DFT results

We ran r2SCAN on a zeta phase FeZn13(001) slab (terminated by half a plane of Zn, with Zn and 2 Zn beneath) and found that its Zn surface-atom displacement along the outward normal, referenced to the slab center is 0.02 Å. We ran r2SCAN on a hexagonal LaNi2Rh3(0001) slab (P6/mmm) (terminated by half a plane of LaNi2, with 3 Rh beneath) and found that its La surface-atom displacement along the outward normal, referenced to the slab center is -0.44 Å and its Ni surface-atom displacement along the outward normal, referenced to the slab center is -0.15 Å. When a triclinic Ca13Rh2(111) slab (P-1) (Ca-terminated, with Ca, Ca, Ca, Ca, Ca and Rh beneath) is calculated with r2SCAN, the Ca surface-atom displacement along the outward normal, referenced to the slab center is -0.13 Å. We ran r2SCAN on a monoclinic Zn2Ge3O8(100) slab (C2/m) (Zn-terminated, with 4 O beneath) and found that its Zn surface-atom displacement along the outward normal, referenced to the slab center is -0.59 Å. We ran r2SCAN on a 6H-perovskite Ba3CaSb2O9(001) slab (terminated by half a plane of Ca, with O beneath) and found that its Ca surface-atom displacement along the outward normal, referenced to the slab center is -0.26 Å. We ran r2SCAN on the (011) surface of KClO3 (Pnma) (ending in O over K) and found that its O surface-atom displacement along the outward normal, referenced to the slab center is -0.04 Å. We ran r2SCAN on the (10-1) surface of SrMgB2O5 (P21/c) (ending in half a plane of Sr over Mg, O, O, O, B4O4, O, O, O, Mg and 2 Sr) and found that its Sr surface-atom displacement along the outward normal, referenced to the slab center is -0.27 Å. We ran r2SCAN on an orthorhombic MgCuP(001) slab (Pnma) (Mg-terminated, with P beneath) and found that its Mg surface-atom displacement along the outward normal, referenced to the slab center is -0.15 Å. When a tetragonal Ca5Pd2Au(110) slab (I4/mcm) (terminated by half a plane of Ca4Pd2, with Pd beneath) is calculated with r2SCAN, the Ca surface-atom displacement along the outward normal, referenced to the slab center is -0.26 Å and the Pd surface-atom displacement along the outward normal, referenced to the slab center is -0.37 Å. We ran r2SCAN on a κ-aluminium trifluoride(110) slab (terminated by 2 F (out of 3 F), with F (out of 3 F) and Al2F2 beneath) and found that its F surface-atom displacement along the outward normal, referenced to the slab center is 0.05 Å. We ran r2SCAN on the (001) surface of EuCu (Pnma) (ending in Cu over Eu) and found that its Cu surface-atom displacement along the outward normal, referenced to the slab center is -0.34 Å. We ran r2SCAN+rVV10 on the (0001) surface of hexagonal Na3Bi (P63/mmc) (ending in Na over NaBi) and found that its Na surface-atom displacement along the outward normal, referenced to the slab center is -0.12 Å. When a tetragonal ScNb2Al4(100) slab (I4/mmm) (terminated by 2 Al, with ScNb2 beneath) is calculated with r2SCAN, the Al surface-atom displacement along the outward normal, referenced to the slab center is -0.03 Å. We ran r2SCAN on an orthorhombic SrAu2Al(101) slab (Pnma) (Sr-terminated, with Au beneath) and found that its Sr surface-atom displacement along the outward normal, referenced to the slab center is -0.23 Å. We ran r2SCAN on an orthorhombic Na5VO5(111) slab (Pbcm) (terminated by half a plane of Na4O2, with 2 Na beneath) and found that its O surface-atom displacement along the outward normal, referenced to the slab center is -0.10 Å. We ran r2SCAN on the (110) surface of spinel MgSc2Se4 (Fd-3m) (ending in half a plane of Se over half a plane of Sc, half a plane of Se and MgScSe2) and found that its Se surface-atom displacement along the outward normal, referenced to the slab center is 0.12 Å. When a B2 indium(II) telluride(111) slab (terminated by half a plane of Te, with In beneath) is calculated with r2SCAN+rVV10, the Te surface-atom displacement along the outward normal, referenced to the slab center is -0.83 Å. When the (100) surface of Sr2Pd2Al (Fdd2) (ending in half a plane of Al over Sr) is calculated with r2SCAN, the Al surface-atom displacement along the outward normal, referenced to the slab center is -0.35 Å. We ran r2SCAN on an orthorhombic ScFeSi(100) slab (Pnma) (Sc-terminated, with Fe beneath) and found that its Sc surface-atom displacement along the outward normal, referenced to the slab center is -0.23 Å. When a triclinic CuNi9O10(2-21) slab (P-1) (CuNi9O10-terminated, with CuNi9O10 beneath) is calculated with r2SCAN+U, the O surface-atom displacement along the outward normal, referenced to the slab center is 0.00 Å, the Ni surface-atom displacement along the outward normal, referenced to the slab center is -0.03 Å and the Cu surface-atom displacement along the outward normal, referenced to the slab center is 0.12 Å. We ran r2SCAN+U on the (01-12) surface of NdFe3(BO3)4 (R32) (ending in half a plane of O over FeB, half a plane of O and O) and found that its O surface-atom displacement along the outward normal, referenced to the slab center is -0.30 Å. We ran r2SCAN on a triclinic barium zinc diphosphate(100) slab (P-1) (O-terminated, with O and BaZnO beneath) and found that its O surface-atom displacement along the outward normal, referenced to the slab center is -0.16 Å. We ran r2SCAN+U on a monoclinic LiCrSi2O6(010) slab (P2_1/c) (terminated by half a plane of Li2O4, with CrSi2O2, O, O, O, O, CrSi2O2 and Li2O4 beneath) and found that its Li surface-atom displacement along the outward normal, referenced to the slab center is 0.46 Å and its O surface-atom displacement along the outward normal, referenced to the slab center is 0.02 Å. When an α-stannous selenide(011) slab (Pnma) (Sn-terminated, with Se beneath) is calculated with r2SCAN+rVV10, the Sn surface-atom displacement along the outward normal, referenced to the slab center is -0.52 Å.